Computed values

Crystal, Space group, Method, Total magnetic moment per atom [μB/atom]
LiAlSi3O8, #5, r²SCAN, 0.00
K2YScO4 (potassium yttrium scandium oxide), #12, r2SCANh, 0.00
TlIn3Br4 (thallium indium bromide), #25, optB86b-vdW, 0.00
InSb2S4Cl, #12, r2SCAN+rVV10, 0.00
K2TiIrO6 (potassium titanium iridium oxide), #225, r²SCAN, 0.00
BiBO3, #167, r²SCAN, 0.00
intermetallic Mo2CuAl5, #134, r²SCAN, 0.00
Cs6OTe2, #225, r2SCAN+rVV10, 0.00